Simulation summary

- NaBaAgVSe4 (I-4): HISS (remark: another spin order may be lower) net moment per formula unit 1.00 μB
- Al3Ti8O16 (P-4m2): r²SCAN net moment per formula unit 3.00 μB
- MgCr(CO3)2 (C2): r²SCAN+U+rVV10 net moment per formula unit 0.00 μB
- manganese distannide (MnSn2) (I4/mcm): r²SCAN (remark: other calculations of this phase find no net moment) net moment per formula unit 2.50 μB
- BaSr2Fe2SnO9 (P-3m1): HSE (remark: another spin order may be lower) net moment per formula unit 8.00 μB
- Na2CuBr4 (C2/m): r²SCAN net moment per formula unit 0.00 μB
- AgGaHfS4 (Imma): r²SCAN+rVV10 net moment per formula unit 0.00 μB
- hafnium trisulphide (HfS3) (P21/m): HSE06+D3 net moment per formula unit 0.00 μB
- KBiO2 (C2/c): HSE net moment per formula unit 0.00 μB
- SrAl2Sb2O7 (R32): r²SCAN net moment per formula unit 0.00 μB
- Cr2CGe MAX phase: GGA-PBE net moment per formula unit 0.36 μB
- La2MnFeO6 (R-3): r²SCAN net moment per formula unit 7.05 μB
- La8Ti8NbSb7O48 (P312): HSE net moment per formula unit 0.00 μB
- Ti5Cu3 (P4/mmm): r²SCAN (remark: the magnetic order is undecided) net moment per formula unit 0.00 μB
- RbUCl6 (R-3): r²SCAN+rVV10 (remark: the magnetic order is undecided) net moment per formula unit 1.00 μB
- KAsN2 (I-42d): r²SCAN net moment per formula unit 0.00 μB